Calculated properties

With HSEsol, we obtain for monoclinic Rb$_{2}$WO$_{4}$ (dirubidium tungstate) [C2/m] a computed least direct gap of 6.29 eV, a computed band gap with spin-orbit coupling of 6.14 eV, a density of 4.97 g/cm³ and an energy above competing phases of -106 meV/atom. Calculations on Ge5Sb2Te5 [P3m1] with r²SCAN+D4 yield a computed least direct gap of 0.50 eV. With HSE06+D3, we obtain for hexagonal BiInSe$_{2}$Te [P6$_{3}$mc] a computed least direct gap of 0.98 eV, a density of 7.42 g/cm³ and an energy above competing phases of 11 meV/atom. Calculations on rhombohedral CoCsHfI$_{7}$ [R3m] with DFT (PBE) yield a computed least direct gap of 0.68 eV. Calculations on rhombohedral Cs$_{2}$K$_{2}$Sb$_{2}$Zn [R$\bar{3}$m] with r²SCAN+rVV10 yield a computed least direct gap of 1.57 eV. Calculations on orthorhombic AsBe$_{4}$GaTe$_{4}$ [Imm2] with hybrid DFT (HSE06) yield a computed least direct gap of 2.64 eV. With hybrid DFT (HSE06), we obtain for orthorhombic Br$_{4}$ClSb [Cmcm] a computed least direct gap of 1.60 eV. With DFT (PBE), we obtain for monoclinic KGaS$_{2}$ (potassium gallium disulfide) [C2] (spin polarization neglected) a computed least direct gap of 2.20 eV. With hybrid DFT (HSE06), we obtain for WOSBr [C2] a computed least direct gap of 1.71 eV. With DFT (r2SCAN), we obtain for tetragonal LiInO$_{2}$ (lithium indate) [I4$_{1}$/amd] a computed least direct gap of 3.21 eV. With hybrid DFT (HSE06), we obtain for monoclinic AgInS$_{6}$Sn$_{2}$ [C2/m] a computed least direct gap of 2.31 eV and a density of 4.44 g/cm³. Calculations on trigonal SbTbTeZn [P3m1] with hybrid DFT (HSE06) (remark: 4f levels left out) yield a computed least direct gap of 1.62 eV. Calculations on monoclinic F$_{8}$Lu$_{2}$Yb [Cm] with hybrid DFT (HSE06) yield a computed least direct gap of 3.29 eV and a density of 7.95 g/cm³. Calculations on orthorhombic GaITe [Pnnm] with r²SCAN+D4 yield a computed least direct gap of 1.90 eV. Calculations on monoclinic ClHoO$_{4}$W [C2/m] with hybrid DFT (HSE06) (remark: 4f levels left out) yield a computed least direct gap of 4.95 eV. With hybrid DFT (HSE06), we obtain for orthorhombic Ca$_{3}$CrN$_{3}$ [Cmcm] a computed least direct gap of 1.71 eV. Calculations on ScIn3O6 [R3] with hybrid DFT (HSE06) yield a computed least direct gap of 3.86 eV, a density of 6.48 g/cm³ and an energy above competing phases of 40 meV/atom. Calculations on Pa2Mo2O11 [Cmm2] with hybrid DFT (HSE06) yield a computed least direct gap of 3.53 eV. With hybrid DFT (HSE06), we obtain for monoclinic B$_{2}$BaO$_{6}$Zr [C2] a computed least direct gap of 4.64 eV. Calculations on rhombohedral F$_{3}$NaPb [R3c] with hybrid DFT (HSE06) yield a computed least direct gap of 5.78 eV. With DFT (r2SCAN), we obtain for monoclinic LiGaCl$_{4}$ (lithium tetrachlorogallate) [P2$_{1}$/c] a computed least direct gap of 5.19 eV. With DFT (r2SCAN), we obtain for rhombohedral F$_{6}$PbTi [R$\bar{3}$] (spin polarization neglected) a computed least direct gap of 4.85 eV. Calculations on triclinic AgRe$_{3}$Se$_{5}$ [P$\bar{1}$] with hybrid DFT (HSE06) yield a computed least direct gap of 0.98 eV. With r²SCAN+rVV10, we obtain for rosiaite-type lead metaantimonate a computed least direct gap of 2.93 eV. With hybrid DFT (HSE06), we obtain for InLiO$_{4}$Si olivine a computed least direct gap of 5.17 eV. With hybrid DFT (HSE06), we obtain for rhombohedral TlSbTe$_{2}$ (thallium antimony ditelluride) [R$\bar{3}$m] a computed least direct gap of 0.32 eV. Calculations on monoclinic Cl$_{6}$ErLu [C2] with hybrid DFT (HSE06) (remark: 4f levels left out) yield a computed least direct gap of 6.20 eV. With hybrid DFT (HSE06), we obtain for orthorhombic BiGaO$_{3}$ [Cmc2$_{1}$] (spin polarization neglected) a computed least direct gap of 4.67 eV and a density of 7.06 g/cm³. Calculations on hexagonal CsMgF$_{3}$ (caesium magnesium fluoride) [P6$_{3}$/mmc] with hybrid DFT (HSE06) yield a computed least direct gap of 8.97 eV. Calculations on RhSeCl [P63mc] with hybrid DFT (HSE06) yield a computed least direct gap of 2.57 eV. With hybrid DFT (HSE06), we obtain for RbC2O2 [P4/mmm] a computed least direct gap of 3.89 eV. With r²SCAN+U, we obtain for triclinic BrFeI$_{5}$Th [P1] a computed least direct gap of 2.73 eV.